Computed values

At the HSE06 level, B₂S₄Sr (R3c, rhombohedral) shows a theoretical VBM–CBM gap of 3.24 eV.
Experiment gives HgS (α (trigonal)) a band gap of 2.0 eV. According to PBEsol, HgS (Cmc2₁, orthorhombic) has a theoretical VBM–CBM gap of 0.00 eV.
According to r²SCAN, InLiRhTa (F4̄3m, cubic) has an E_f of -0.41 eV/atom.
At the r²SCAN level, ScCoGa5 (P4/mmm) shows an E_f of -0.44 eV/atom.
At the r²SCAN level, KCuCdS2 (I-4m2) shows a net magnetization of 0.00 μB per atom.
According to DD-r2SCANH with spin-orbit coupling, TlLuSe2 (R-3m) has a bandgap difference (lowest direct − fundamental, DD-r2SCANH) of 1.14 eV.
At the GW (G0W0@PBE) level, PbSeTeZn (P3m1, trigonal) shows a theoretical VBM–CBM gap of 1.02 eV.
According to HSE06, CsGaI₂O (Pbcm, orthorhombic) has a theoretical VBM–CBM gap of 3.90 eV.
According to LDA, Bi₂Se₃ (Pnma, orthorhombic) (-4.5% (010) biaxial strain) has a strain energy per atom of 23.50 meV per atom and a mean in-plane normal stress in the tension-positive convention of -3.323 GPa.
Experimentally, Cl2Sr (Fm-3m) has a static permittivity of 9.19 (298 K). At the PBEsol level, cubic Cl₂Sr shows a static dielectric constant of 7.8.
According to HSE06@PBE, GaHSnSr (P3m1, trigonal) (with the lattice vectors of SrGaGeH) has a theoretical Eg (direct) of 1.813 eV.
According to PBE+D4, a 2D slab of rhombohedral Sb₂Se₃ (R3̄m, rhombohedral) (number of layers: 2) has a cleavage energy of 0.40 J/m^2.